CuBrCl [Cmc21]; r²SCAN+rVV10; volume of the unit cell: 277.9 Å³; number of atoms in the cell: 12